1. Hf$_{3}$Lu$_{4}$O$_{12}$ (space group P$\bar{1}$): r2SCAN meta-GGA unit-cell volume (19 atoms) 240.0 Å³
2. Ba$_{2}$O$_{9}$SrTi$_{3}$ (space group Amm2): MACE-MPA-0+D3(BJ) (machine-learned potential) unit-cell volume 381.8 Å³, number of atoms in the cell 30
3. Cd$_{2}$HgS$_{2}$Se (space group Cmc2$_{1}$): HSE06+D3 unit-cell volume (24 atoms) 616.1 Å³
4. Ag2S2O7 (space group C2/c): r²SCAN+rVV10 unit-cell volume 545.6 Å³, number of atoms in the cell 44
5. Ge$_{2}$PbS$_{3}$ (space group P$\bar{3}$m1): r2SCAN meta-GGA unit-cell volume (6 atoms) 130.9 Å³, volume per atom 21.82 Å³
6. O$_{4}$ScTa (space group I$\bar{4}$m2): r2SCAN meta-GGA unit-cell volume (Z = 2) 158.9 Å³, volume per atom 13.25 Å³
7. Sc5Bi4Se (space group R-3m): r²SCAN+rVV10 unit-cell volume (hexagonal axes, 30 atoms) 761.1 Å³, volume per atom 25.37 Å³
8. C40 Si$_{2}$Ta: r²SCAN+rVV10 unit-cell volume 129.1 Å³, number of atoms in the cell 9